## antiperovskite Mn3ZnN
r2SCAN results
volume of the conventional unit cell: 61.30 Å³
number of atoms in the cell: 5

## SnGeBi2Te5 [#160]
rVV10 results
cell volume (hexagonal axes, Z = 3): 936.9 Å³

## LiNbO3-type ZnSnO3 [#161]
PBE results
cell volume V (hexagonal axes, Z = 6): 357.4 Å³

## TlNa2AgO2 [I4/mmm]
PBEsol results
cell volume V: 200.0 Å³
number of formula units Z: 2